Simulation summary

With r²SCAN, we obtain for AgCu7F12 (Im-3) a net magnetic moment of 4.0 μB/formula unit.

Calculations on SmNiRuGe2 (I-4m2, tetragonal) with PBEsol (remark: another spin order may be lower) yield a net magnetic moment of 5.82 μB/formula unit.

With r²SCAN, we obtain for Cr3Ni3Pd (P4/mmm, tetragonal) a net moment per formula unit of 1.00 μB.

Calculations on TbInSiO5 (P21/c, monoclinic) with r²SCAN (remark: 4f moments left out) yield a net magnetic moment of 0.00 μB/formula unit.

Calculations on hexagonal Mn3Ga with r²SCAN (remark: not the ground state) yield a total spin moment of 8.62 μB/formula unit.

Calculations on GaCrMo2O8 (Immm, orthorhombic) with r²SCAN yield a total spin moment per formula unit of 0.00 μB.

With r²SCAN, we obtain for Zn3Cr4O6F6 (I-43m, cubic) (remark: another spin order may be lower) a total spin moment of 11.99 μB/formula unit.

With r²SCAN, we obtain for NdIrSi3H (Cm, monoclinic) (remark: 4f moments left out) a magnetic moment of 0.00 μB per formula unit.